Calculations on Ti in R3̄m with GFN1-xTB (tight binding) yield a unit cell volume (hexagonal axes, 9 atoms) of 164.2 Å³ and a volume per atom of 18.25 Å³. Calculations on InPd₅Sc₄ in P4/mmm with DFT (r2SCAN) yield a cell volume V of 178.0 Å³, a number of atoms in the cell of 10 and a volume per atom of 17.80 Å³. Calculations on Sn₂RbSb₃O₁₂ in R3̄ with DFT (r2SCAN) yield a conventional cell volume (hexagonal axes, 108 atoms) of 1806 Å³. Calculations on C₂₁H₁₅BrO in Cc with r2SCAN+rVV10 yield a cell volume V (152 atoms) of 1522 Å³. Calculations on ScNdTe₆ in Pmmn with r2SCAN+rVV10 yield a conventional cell volume (Z = 2) of 476.2 Å³. With DFT-PBEsol, we obtain for BiSrO₂Br in P2₁/m a conventional cell volume (10 atoms) of 225.6 Å³ and a volume per atom of 22.56 Å³. Calculations on fluorite-type PtAl2 in Fm-3m with DFT-PBEsol yield a cell volume of 204.7 Å³, a number of formula units Z of 4 and a volume per atom of 17.06 Å³. With SevenNet-l3i5 (machine-learned potential), we obtain for Ge₂ZrSiO₆ in Amm2 a volume of the unit cell of 263.3 Å³, a number of formula units Z of 2 and a volume per atom of 13.17 Å³. Calculations on pseudocubic In₂CdSe₄ with DFT-PBEsol yield a unit cell volume of 198.0 Å³ and a number of formula units Z of 1. With DFT (LDA), we obtain for L12 Pd₃Sc in Pm3̄m a volume of the unit cell of 59.72 Å³, a number of formula units Z of 1 and a volume per atom of 14.93 Å³. With r2SCAN+D3(BJ), we obtain for GaSe in Cm a volume of the unit cell of 196.3 Å³ and a number of atoms in the cell of 8. With r2SCAN+rVV10, we obtain for ZrTe₂ in P3̄m1 a unit-cell volume of 93.04 Å³ and a number of formula units Z of 1. With BLYP, we obtain for TiTa₃C₄ in Cmmm a volume of the conventional unit cell (16 atoms) of 181.4 Å³. With r2SCAN+rVV10, we obtain for Zn₅Cd₃O₈ in P3m1 a cell volume V of 211.3 Å³, a number of atoms in the cell of 16 and a volume per atom of 13.20 Å³. With DFT (r2SCAN), we obtain for InCuNi₂ in I4/mmm a volume of the conventional unit cell of 103.2 Å³ and a number of formula units Z of 2. With r2SCAN+U, we obtain for CoMn7O12 in C2/c a cell volume V (80 atoms) of 836.8 Å³. Calculations on Sc2TiN2 in Immm with r2SCAN+rVV10 yield a volume of the conventional unit cell (10 atoms) of 128.7 Å³. Calculations on BiPd₅Ac₄ in Immm with DFT (r2SCAN) yield a cell volume (20 atoms) of 542.2 Å³ and a volume per atom of 27.11 Å³. Calculations on Zn₂PdLi in Fm3̄m with DFT (r2SCAN) yield a conventional cell volume (Z = 4) of 219.4 Å³. Calculations on In₂TeS in Ima2 with PET-OMat-S (machine-learned potential) yield a unit cell volume (16 atoms) of 490.4 Å³. Calculations on Ga₃PtRu₂ in P4/mmm with r2SCAN+rVV10+SOC yield a volume of the conventional unit cell of 82.27 Å³, a number of formula units Z of 1 and a volume per atom of 13.71 Å³. With DFT (r2SCAN), we obtain for Mg₃Sb₂ in C2/m a cell volume of 2557 Å³ and a number of formula units Z of 18. With PET-MAD-S 1.6 (machine-learned potential), we obtain for TiKCsF₆ in P312 a unit cell volume of 194.8 Å³ and a number of formula units Z of 1. Calculations on Ag₃Zn in Pmmm with DFT-PBEsol yield a cell volume of 63.98 Å³ and a number of atoms in the cell of 4. Calculations on GaRbTe₂ in I4/mcm with r2SCAN+rVV10 yield a volume of the unit cell of 536.8 Å³ and a number of atoms in the cell of 16. With DFT-PBEsol, we obtain for Al₂PbCaO₅ in Cm a volume of the conventional unit cell of 429.4 Å³, a number of atoms in the cell of 36 and a volume per atom of 11.93 Å³. With hybrid DFT (HSE06), we obtain for W6PtGa in Pm-3 a cell volume of 123.3 Å³ and a number of formula units Z of 1. With DFT (r2SCAN), we obtain for Fe₂YNaC₄ in Amm2 a unit-cell volume (Z = 2) of 202.2 Å³. With PBEsol+D3, we obtain for SnCsH₂Br in Cm a unit cell volume (10 atoms) of 266.5 Å³. Calculations on BeCuP in P4/nmm with DFT (r2SCAN) yield a conventional cell volume of 74.82 Å³, a number of atoms in the cell of 6 and a volume per atom of 12.47 Å³. Calculations on Fe₁₂LaKO₂₀ in F23 with r2SCAN+U yield a unit cell volume (Z = 4) of 1998 Å³. With revTPSS, we obtain for VO₂ in Pnma a unit cell volume of 193.8 Å³ and a number of atoms in the cell of 12.